Calculations on TiRh (P-6m2) with PET-MAD-S 1.6 (machine-learned potential) yield a unit cell volume of 30.10 Å³ and a number of formula units Z of 1.
With r2SCAN, we obtain for YAuS$_{2}$ (R$\bar{3}$m, No. 166) a unit cell volume (hexagonal axes, 12 atoms) of 320.2 Å³.